Task: estimate the HSE06 hybrid DFT result for interstitial V in zircon-type ScVO4 in I41/amd (remark: further charges may be stable).
Answer: (+5/+4) transition level above the valence band 1.12 eV, (+5/+4) transition level below the conduction band 3.12 eV, (+4/+3) transition level above the valence band 1.27 eV, (+4/+3) transition level below the conduction band 2.97 eV, (+3/+2) triple donor level above the valence band 2.46 eV and (+3/+2) triple donor level below the conduction band 1.78 eV

Task: estimate the r2SCAN meta-GGA result for La₂NiPaS₅ in #36.
Answer: n(La 5d) per atom summed over filled states 1.8, n(La 4f) per atom summed over filled states 0.2, E_F-referenced center of mass of the occupied La 4f partial DOS -2.65 eV, n(Ni 3d) per atom summed over filled states 8.8, E_F-referenced center of mass of the occupied Ni 3d partial DOS -1.52 eV and n(Pa 6d) per atom summed over filled states 2.8

Q: What does r2SCAN meta-GGA give for FePt2Cu in P4/mmm?
A: The plasma frequency ω_p is 6.72 eV, the RMS Fermi velocity is 6.75 ×10⁵ m/s, the ρλ is 8.30 ×10⁻¹⁶ Ω m², the minimum unscreened plasma frequency is 5.86 eV, the highest plasma frequency ω_p in any direction is 7.12 eV and the product of bulk resistivity and mean free path (ρ_0λ) along the optimal axis is 6.95 ×10⁻¹⁶ Ω m².

Q: What does r2SCAN+rVV10 give for Cr (110)/monolayer MoSi₂N₄?
A: The ideal work of separation (unrelaxed) is 0.901 J/m2, the equilibrium interlayer distance d_eq is 2.20 Å, the contact work function is 5.066 eV and the change in E_vac after adding the 2D layer is -1.578 eV.

Q: What does r2SCAN meta-GGA give for the neutral V(As) defect (site 4 of 4) in In₃Ga₃P₂As₄ in #1 (vs. pure elements, 24 atoms/cell)?
A: The formation enthalpy is 2.70 eV.

Task: estimate the r2SCAN meta-GGA result for Sr₃Au₃Sn₈ in #12.
Answer: ρλ along the worst axis 57.3 ×10⁻¹⁶ Ω m²

Task: estimate the r2SCAN+rVV10 result for In₂VTe₄ in #164 (remark: without LO-TO splitting).
Answer: highest phonon wavenumber at q = 0 (without LO–TO splitting) 217 cm^-1

Q: What does HSE06 hybrid DFT give for the (11-1) surface of LuYO₃ in #5 (Lu₂YO₃-terminated, with LuO₃ beneath, from the bulk band edges)?
A: The surface ionization potential is 5.94 eV.

Q: What does HSE06 hybrid DFT give for MgLa₂N₂ in #69?
A: The calculated band gap is 0.00 eV.

Q: What does r2SCAN meta-GGA give for the (11-20) surface of IrRhNi2Al4 in R-3m (4.2 Å film)?
A: The work function φ is 4.86 eV.

Task: estimate the r2SCAN+rVV10 result for scandium oxyiodide (ScOI) in #12.
Answer: vibrational contribution to the free energy at 50 K 48 meV/atom, vibrational contribution to the free energy at 100 K 44 meV/atom, vibrational contribution to the free energy at 200 K 28 meV/atom, vibrational contribution to the free energy at 298 K 3 meV/atom, vibrational contribution to the free energy at 600 K -114 meV/atom and vibrational contribution to the free energy at 1000 K -327 meV/atom

Q: What does r2SCAN meta-GGA give for La₂Cu₃Ga₄Al in #115?
A: The DOS at E_F is 0.39 per eV per atom.

Q: What does r2SCAN+U give for ilmenite CoMnO₃?
A: The effective hole mass parallel to the ab plane is 2.5 m₀ and the hole effective mass along c is 6.7 m₀.

Q: What does HSE06 hybrid DFT give for Eu₂Br₅ in #11?
A: The calculated energy gap for one spin direction is 4.73 eV.

Q: What does r2SCAN meta-GGA give for K₂Ge₄O₇ in #164?
A: The n(K 3p) per atom summed over filled states is 6.0, the DOS-weighted average of E − E_VBM over occupied K 3p states is -12.46 eV, the n(Ge 4s) per atom summed over filled states is 1.0, the DOS-weighted average of E − E_VBM over occupied Ge 4s states is -5.60 eV, the n(Ge 4p) per atom summed over filled states is 1.2 and the DOS-weighted average of E − E_VBM over occupied Ge 4p states is -3.86 eV.

Q: What does r2SCAN meta-GGA give for Ag₂Zn₃ in #139?
A: The shear modulus of elasticity is 24.1 GPa, the E-modulus is 67.1 GPa, the Poisson's ratio is 0.39, the volumetric mass density is 8.97 g/cc, the bulk modulus B is 103 GPa and the Ranganathan–Ostoja-Starzewski anisotropy index is 24.

Q: What does vdW-DF2 give for the (100) surface of In₄GaP₅ in #119 (4.1-Å-thick slab)?
A: The surface electron affinity (EA) is 4.25 eV.

Task: estimate the TM result for Hf₂TaNbCr₈ in #115 (periodic 2/2 multilayer) (remark: doubtful: it includes the strain energy of another functional's geometry).
Answer: formation energy -0.07 eV/atom

Task: estimate the r2SCAN+rVV10 result for C₃₀H₂₄N₄ in #2.
Answer: Bader volume averaged over C sites 10.2 Å^3, Bader volume averaged over H sites 6.6 Å^3 and Bader volume averaged over N sites 14.3 Å^3

Q: What does r2SCAN meta-GGA give for TiMnCu₄In₂ in #123?
A: The Bader volume averaged over Ti sites is 10.9 Å^3, the Bader volume averaged over Mn sites is 12.6 Å^3, the Bader volume averaged over Cu sites is 14.9 Å^3 and the Bader volume averaged over In sites is 17.8 Å^3.

Q: What does r2SCAN meta-GGA give for LaEuGe₂O₇ in #5?
A: The V_zz(La) is 21.0 ×10²¹ V/m², the lanthanum electric field gradient (EFG) asymmetry parameter is 0.73, the magnitude of C_Q(La) is 105 MHz, the highest La NQR frequency is 21.2 MHz, the V_zz(Ge) is 6.66 ×10²¹ V/m² and the germanium electric field gradient (EFG) asymmetry parameter is 0.21.

Task: estimate the r2SCAN meta-GGA result for CsLiTlBi in #160.
Answer: conduction-band effective mass 0.28 m₀

Task: estimate the r2SCAN meta-GGA result for Sc2SnTe4 in R-3m (carriers: holes, per-atom: 0.05).
Answer: r2SCAN-calculated critical temperature for superconductivity at a hole doping level of 0.05 per atom 0.0 K, r2SCAN-based critical temperature for superconductivity in anisotropic theory under p-type doping of 0.05 holes per atom 0.0 K, EPC constant λ at a p-type doping level of 0.05 holes/atom (r2SCAN) 0.118 and ω_log (r2SCAN, 0.05 holes/atom) 10.8 meV

Task: estimate the r2SCAN meta-GGA result for K2Sb4O11 in C2/m.
Answer: Bader volume averaged over K sites 22.1 Å^3, Bader volume averaged over Sb sites 9.1 Å^3 and Bader volume averaged over O sites 15.7 Å^3

Q: What does r2SCAN+U give for K₂CeAcO₄ in #10?
A: The minimum Ce–O interatomic distance is 2.43 Å, the minimum Ac–O interatomic distance is 2.52 Å and the minimum K–O interatomic distance is 2.85 Å.

Task: estimate the r2SCAN meta-GGA result for the (213) surface of scheelite-type strontium chromate (ISPIN = 1).
Answer: surface ionization potential 7.47 eV

Task: estimate the r2SCAN+rVV10 result for CuAlSiSe₄ in #82.
Answer: formation energy -0.64 eV/atom

Q: What does r2SCAN meta-GGA give for V₂Zn in #69?
A: The magnitude of C_Q(Zn) is 15.5 MHz and the highest Zn NQR frequency is 4.27 MHz.

Task: estimate the PET-MAD-S 1.6 (machine-learned potential) result for aluminum telluride (Al₂Te₃) in #44.
Answer: lattice thermal conductivity (κ_xx + κ_yy + κ_zz)/3 at 300 K 6.498 W/m·K and average lattice thermal conductivity of the isotopically pure crystal at 300 K 6.815 W/m·K

Q: What does r2SCAN meta-GGA give for Mg2InSbO6 in R3?
A: The Fröhlich polaron constant α of conduction electrons is 1.38, the binding energy of the electron polaron is 104 meV, the electron polaron mass is 0.43 m₀ and the average LO phonon energy is 74 meV.

Q: What does r2SCAN+rVV10 give for Cs2SnTeS2 in C2/m?
A: The convex hull distance ΔE_hull is 0.0 meV/atom, the cohesive energy (E_coh) is 3.35 eV/atom, the volumetric mass density is 4.10 g/cc and the formation enthalpy with spin-orbit coupling is -1.066 eV/atom.

Task: estimate the r2SCAN+SOC result for holes in ThSe2 in Pnma (remark: The undoped crystal's own electrons and holes change the coefficient by 10 μV/K or more up to 10¹⁸ per cm³ at 900 K, and the second set's often at heavier doping and lower temperature too. Those values hang on the gap, and on giving electrons and holes the same relaxation time. r2SCAN usually makes a gap too narrow. HSE06 gives these bands a gap of 1.03 eV).
Answer: thermopower at 300 K for a doping level of 1e+18 cm⁻³ 414 uV/K, thermopower at 300 K for a doping level of 1e+19 cm⁻³ 231 uV/K, thermopower at 300 K for a doping level of 1e+20 cm⁻³ 117 uV/K and thermopower at 300 K for a doping level of 1e+21 cm⁻³ 50 uV/K